Q: What does PBEsol+DMFT give for a (100)-cut slab of Ir2CoNi (about 7 Å thick, with Pt for the outermost Co)?
A: The electronic specific-heat coefficient γ is 16.692 mJ/(mol K²).

Task: estimate the PBEsol+DMFT result for monoclinic PdPtBi2O8 (P2/m) (on the lattice of NiPtBi2O8).
Answer: electronic specific-heat coefficient γ 17.98 mJ/(mol K²)

Q: What does PBEsol+DMFT give for WRh2Al3 (P4/mmm)?
A: The electronic specific-heat coefficient γ is 8.400 mJ/(mol K²).

Q: What does PBEsol+DMFT give for Sc3RuIr2Ga3 (P-62m)?
A: The electronic specific-heat coefficient γ is 21.645 mJ/(mol K²).

Task: estimate the PBEsol+DMFT result for tetragonal TiTaNb (I4mm).
Answer: electronic specific-heat coefficient γ 15.822 mJ/(mol K²)

Task: estimate the PBEsol+DMFT result for the (110) surface of ScHfRhCo (F-43m) (11.2 Å film).
Answer: electronic specific-heat coefficient γ 6.888 mJ/(mol K²)

Task: estimate the PBEsol+DMFT result for orthorhombic Zn2Ni12CuAg (Cmmm) (-0.75% biaxial strain in the (001) plane).
Answer: electronic specific-heat coefficient γ 176.5 mJ/(mol K²)

Q: What does PBEsol+DMFT give for TiAlO3 (R-3) (+1% biaxial strain in the (0001) plane)?
A: The electronic specific-heat coefficient γ is 25.425 mJ/(mol K²).

Q: What does PBEsol+DMFT give for tetragonal LaCoNiAs2 (I-4m2) (-2% uniaxial strain along [001])?
A: The electronic specific-heat coefficient γ is 15.015 mJ/(mol K²).

Task: estimate the PBEsol+DMFT result for the (001) surface of monoclinic RuRh2Pt6 (C2/m) (7.8 Å film).
Answer: electronic specific-heat coefficient γ 51.696 mJ/(mol K²)

Q: What does PBEsol+DMFT give for tetragonal Nb3C2 (P4/mbm)?
A: The electronic specific-heat coefficient γ is 5.585 mJ/(mol K²).

Task: estimate the PBEsol+DMFT result for the (100) surface of RhPt2Zn (I4/mmm) (3.8 Å film).
Answer: electronic specific-heat coefficient γ 12.980 mJ/(mol K²)